DFT results

DFT (r2SCAN) predicts that Ba$_8$Pt$_3$ in #148 has an enthalpy of formation of -0.54 eV per atom.